Calculated properties

r2SCAN gives O diffusing interstitially in fcc Pt (space group Fm-3m) a three-dimensional migration energy of 1.68 eV.
HSE06 predicts that F migration by the interstitial mechanism in ZnO (space group P63mc) (wurtzite, charge -1) has a (0 0 1) in-plane migration barrier of 0.77 eV.
RPA+ on HSE06's orbitals predicts that Fe diffusing interstitially in wurtzite BeO (net charge 0, unpaired electrons: 2) (remark: this method missed its lab check) has an activation energy for migration in the (0 0 1) plane of 0.52 eV.
CCSD(T) embedded in RPA+ predicts that Fe diffusing interstitially in bixbyite Sc2O3 (triply positive, unpaired electrons: 5) (remark: this method missed its lab check) has a three-dimensional diffusion barrier of 1.76 eV.
r2SCAN on a learned potential's paths predicts that migration of the La vacancy in La2Te4O11 (space group C2/c) (ion charge: 3, path: the easiest) has a migration barrier E_m of 1.87 eV.
r2SCAN gives Cu migration by the interstitial mechanism in Si2N2O (space group Cmc21) (orthorhombic, charge +1) a migration energy along [0 0 1] of 0.24 eV.
r2SCAN gives Cl diffusing interstitially in zinc-blende ZnS (space group F-43m) (singly negative) a three-dimensional migration energy of 0.44 eV.
r2SCAN gives Be diffusing interstitially in wurtzite GaN (space group P6_3mc) (doubly positive) a (0 0 1) in-plane migration barrier of 0.82 eV and an upper bound for the barrier height of long-range 3-D migration of 1.93 eV.
HSE06 gives Ca diffusing interstitially in monoclinic ZrO2 (space group P2_1/c) (doubly positive) a (-1 0 2) in-plane migration barrier of 2.07 eV.
RPA+ on HSE06's orbitals gives S migration by the vacancy mechanism in GaP (zinc-blende, on P's site, paired with a vacancy of P, charge -2) (remark: this method missed its lab check) a three-dimensional diffusion barrier of 2.99 eV.
HSE06 gives vacancy-assisted diffusion of substitutional B on Y sites in rhombohedral YOF (space group R-3m) (triply negative) (remark: The lowest form's or the saddle's largest moves, in the smaller cell and then in HSE06, add up to over 0.8 Å, so HSE06's value is less sure) a (0 0 1) in-plane migration barrier of 2.74 eV.
HSE06 on a learned potential's paths predicts that S migration by the interstitial mechanism in CsErS2 (space group P63/mmc) (path: the easiest) has a migration barrier E_m of 0.45 eV.
r2SCAN predicts that Si migration by the vacancy mechanism in Rh (space group Fm-3m) (fcc, on Rh's site, paired with a vacancy of Rh) has a three-dimensional migration energy of 1.15 eV, a highest saddle-point energy for solute jumps of 0.43 eV, an Arrhenius activation energy for diffusion of 2.86 eV, an E_form(vacancy) of 1.81 eV and a solute-vacancy binding energy (positive = attractive) of 0.09 eV.
r2SCAN gives Be diffusing interstitially in rutile TiO2 (space group P4_2/mnm) (doubly positive) a migration energy along [0 0 1] of 0.53 eV and an upper bound for the barrier height of long-range 3-D migration of 1.74 eV.
RPA+ on HSE06's orbitals gives vanadium diffusing interstitially in zinc-blende InP (triply positive, unpaired electrons: 2) (remark: The program warned of excitonic_instability at the lowest form or on the highest hop, so an electronic state may not be the lowest) a three-dimensional diffusion barrier of 1.24 eV.
r2SCAN gives Ge diffusing interstitially in zinc-blende ZnTe (doubly positive) (remark: this method missed its lab check) a three-dimensional diffusion barrier of 1.29 eV.